DFT results

At the r2SCAN meta-GGA level, YTi$_{2}$C$_{2}$ in P$\bar{3}$m1 shows a net moment of 0.0 μB per atom.
According to r2SCAN+D4, (NO$_{2}$)H$_{3}$F$_{4}$ in R3 has a net moment of 0.0 μB per atom.
At the r2SCAN meta-GGA level, Ca$_{3}$Pd in Pnma shows a net moment of 0.0 μB per atom.
According to r2SCAN meta-GGA, Rh$_{2}$CoIn in Fm$\bar{3}$m has a net moment of 0.7 μB per atom.
At the DFT (PBEsol) level, Sc$_{2}$SF$_{2}$ in P$\bar{3}$m1 shows a net moment of 0.0 μB per atom.
According to rev-vdW-DF2, yttrium oxide sulfide in P6$_{3}$/mmc has a net moment of 0.0 μB per atom.
According to r2SCAN meta-GGA, PaU$_{2}$Sb$_{2}$N$_{3}$ in P4/nmm (remark: the magnetic order is undecided) has a net moment of 0.5 μB per atom.
According to r2SCAN meta-GGA, MnFeB in Ima2 has a net moment of 1.6 μB per atom.
At the r2SCAN meta-GGA level, Ba$_{6}$AlSi$_{5}$ in Amm2 shows a net moment of 0.0 μB per atom.
According to r2SCAN meta-GGA, InNbF$_{6}$ in R$\bar{3}$ has a net moment of 0.0 μB per atom.
At the r2SCAN+U level, CoCr2O7 in R-3c (remark: the magnetic order is undecided) shows a net moment of 0.0 μB per atom.
At the r2SCAN meta-GGA level, Ba$_{3}$Ga$_{2}$TiO$_{8}$ in Pc shows a net moment of 0.0 μB per atom.
At the HSEsol level, Zn$_{2}$GeSe$_{4}$ in I$\bar{4}$ shows a net moment of 0.0 μB per atom.
At the r2SCAN meta-GGA level, Zr$_{4}$OsCu in I422 shows a net moment of 0.0 μB per atom.
According to r2SCAN+rVV10, Ca$_{3}$LaBi$_{2}$ in I4mm (remark: the magnetic order is undecided) has a net moment of 0.1 μB per atom.
At the r2SCAN+rVV10 level, Zr$_{3}$PdN in I4/mcm shows a net moment of 0.0 μB per atom.
At the r2SCAN+rVV10 level, Cr$_{3}$TeBr$_{7}$ in P3m1 shows a net moment of 0.8 μB per atom.
According to r2SCAN meta-GGA, YbHCl in P4/nmm has a net moment of 0.0 μB per atom.
According to r2SCAN meta-GGA, potassium metatitanate in Cmcm has a net moment of 0.0 μB per atom.
At the r2SCAN+rVV10 level, Pt3Pb2Se2 in Cmcm shows a net moment of 0.0 μB per atom.
According to r2SCAN meta-GGA, MnCo (11$\bar{2}$0) in P$\bar{6}$m2 (7.3 Å slab) has a net moment of 2.6 μB per atom.
According to r2SCAN+rVV10, ScIn2GaCl6 in Fm-3m has a net moment of 0.0 μB per atom.
At the r2SCAN+U level, Li$_{3}$Ni$_{2}$In$_{3}$O$_{8}$ in C2 shows a net moment of 0.0 μB per atom.
According to r2SCAN meta-GGA, CsBaRhH6 in F-43m has a net moment of 0.0 μB per atom.
At the DFT (PBEsol) level, LiMgIn$_{2}$ in F$\bar{4}$3m shows a net moment of 0.0 μB per atom.
According to r2SCAN meta-GGA, YPb$_{3}$ in Pm$\bar{3}$m has a net moment of 0.0 μB per atom.
According to r2SCAN meta-GGA, CuAl in P-6m2 has a net moment of 0.0 μB per atom.
According to r2SCAN meta-GGA, NbReGa8 in Pm-3m has a net moment of 0.0 μB per atom.
At the r2SCAN meta-GGA level, RbCuNpS$_{3}$ in Cmcm shows a net moment of 0.5 μB per atom.
According to r2SCAN+rVV10, Cs4BiCl in P4/mmm has a net moment of 0.0 μB per atom.
According to r2SCAN meta-GGA, KSnF5 in P4/mmm has a net moment of 0.0 μB per atom.
At the r2SCAN meta-GGA level, LaRh$_{2}$Si$_{2}$N in I4/mmm shows a net moment of 0.0 μB per atom.